First-principles data

GFN1-xTB (tight binding) gives Ti3MoCN3 (No. 38) (remark: without LO-TO splitting) an ω_max(Γ) of 552 1/cm. DFT-PBEsol predicts that TiNiGe half-Heusler (remark: without LO-TO splitting) has an ω_max(Γ) of 289 1/cm.